{"compound": "TiLa2P2N6", "space_group": "R-3m", "method": "r2SCAN meta-GGA", "formation enthalpy [eV atom⁻¹]": -1.3}
{"compound": "PtBa", "space_group": "P6_3/mmc", "method": "r2SCAN meta-GGA", "formation enthalpy [eV atom⁻¹]": -0.9}
{"compound": "Os4TaTi5", "space_group": "P4/mmm", "method": "r2SCAN meta-GGA", "formation enthalpy [eV atom⁻¹]": -0.6}
{"compound": "YTbTl2S4", "space_group": "P2/m", "method": "r²SCAN+rVV10", "formation enthalpy [eV atom⁻¹]": -1.7}
{"compound": "V2ErRb3O8", "space_group": "P-3m1", "method": "mBEEF", "remark": "not the ground state; doubtful: it includes the strain energy of another functional's geometry", "formation enthalpy [eV atom⁻¹]": -2.8}
{"compound": "AlNaPH", "space_group": "P6_3mc", "method": "DFT-LDA", "remark": "doubtful: it includes the strain energy of another functional's geometry", "formation enthalpy [eV atom⁻¹]": -0.5}
{"compound": "VLu2O5", "space_group": "C2/c", "method": "r²SCAN+U", "formation enthalpy [eV atom⁻¹]": -3.4}
{"compound": "NaGaSn2Cl6", "space_group": "R3", "method": "r²SCAN+rVV10", "formation enthalpy [eV atom⁻¹]": -1.3}
{"compound": "Sr2HfO4", "space_group": "P42/ncm", "method": "r2SCAN meta-GGA", "formation enthalpy [eV atom⁻¹]": -3.4}
{"compound": "Ir2CoSc4", "space_group": "R-3m", "method": "r2SCAN meta-GGA", "formation enthalpy [eV atom⁻¹]": -0.8}
{"compound": "Pt2CsS3", "space_group": "R-3m", "method": "r2SCAN meta-GGA", "formation enthalpy [eV atom⁻¹]": -0.8}
{"compound": "Cu2Fe5P6O24", "space_group": "P-1", "method": "r²SCAN+U", "formation enthalpy [eV atom⁻¹]": -2.1}